Crystal & Symmetry & Functional & Unit-cell volume (Z = 2) [Å³] & Volume per atom [Å³] \\
\hline
rutile SnO2 & P42/mnm & PBEsol & 73.13 & 12.19 \\